DFT results

Compound	Symmetry	Case	Method	Remark	Formation enthalpy [eV per atom]	observed
Co8Ni4P5	I4/m	-	DFT-PBE	-	-0.48	-
thorium nitride fluoride	R-3m	-	r2SCAN+D4	-	-3.18	-
CuFe7O12	C2	-	r2SCAN+U	-	-1.52	-
anhydrous calcium sulfate	I4_1/amd	-	DFT (r2SCAN)	-	-2.38	CaSO4 (alpha soluble): formation enthalpy -1425.2 kJ/mol
Cs7Pb2Bi3Sb6	R3m	-	r2SCAN+rVV10	-	-0.45	-
Cs2Po	P-62m	-	r2SCAN+rVV10	-	-1.13	-
Na2AuAs	Cmcm	-	DFT (r2SCAN)	-	-0.58	-
AlB2N2P	P3m1	-	DFT-PBE	-	-0.59	-
Co2Al3F15	P2/m	-	r2SCAN+U	-	-3.15	-
AcCuSe2	P2_1/c	-	DFT (r2SCAN)	-	-1.54	-
CaLuAlO4	Aem2	-	DFT (r2SCAN)	-	-3.47	-
ZrTi2C3	P-3m1	-	r2SCAN+rVV10	doubtful: it includes the strain energy of another functional's geometry	-1.00	-
Hg2HfCl6	C2/m	-	HSE06+D3	-	-1.41	-
ordered Hf0.75Zr0.25N	Pm-3m	-	PET-OMat-S (machine-learned potential)	-	-1.81	-
ScAuSi	P63mc	-	DFT (r2SCAN)	-	-0.80	-
LiVB4	P6/mmm	-	DFT (r2SCAN)	-	-0.50	-
Cu2TiBr6	C2/m	-	DFT (r2SCAN)	-	-0.90	-
bromargyrite (silver monobromide)	-	-	DFT (r2SCAN)	-	-0.46	formation enthalpy -100.37 kJ/mol (298 K)
TiNb2Ge2	P4/mbm	-	DFT (r2SCAN)	-	-0.62	-
Li2PoBr6	P-31m	-	r2SCAN+rVV10	-	-1.08	-
Tl3InCl6	P-1	-	HSEsol	-	-1.12	-
tetragonal lanthanum oxide chloride	P4/nmm	-	DFT (r2SCAN)	-	-3.49	formation enthalpy -1011 kJ/mol
PMW	R3	-	DFT (r2SCAN)	-	-2.10	-
Ba2AuSb2Cl	Pm	-	r2SCAN+rVV10	-	-1.30	-
chalcopyrite-type LiPN2	-	-	DFT-PBEsol	-	-0.95	-
Nb2CAs MAX phase	P6_3/mmc	-	DFT-PBEsol	-	-0.75	-
CsSrPd3Sb3	C2/m	-	r2SCAN+rVV10	-	-0.70	-
Zr2N2IBr	Pmm2	-	r2SCAN+D4	-	-1.79	-
Tl4TeO5	P41	-	r2SCAN+rVV10	-	-0.99	-
LaRu2P2	I4/mmm	non-spin-polarized	DFT (r2SCAN)	-	-1.16	-
BaThO3	P4/mbm	-	DFT (r2SCAN)	-	-3.59	-
(NH4)2S4	I-42d	-	r2SCAN+rVV10	-	-0.31	NH4S2 (phase not stated): formation enthalpy -34.5 kcal/mol